Simulation summary

Mn2Al3Si3O11(OH)3 [P21/m]
functional: SCAN
cell volume V (Z = 2): 451.0 Å³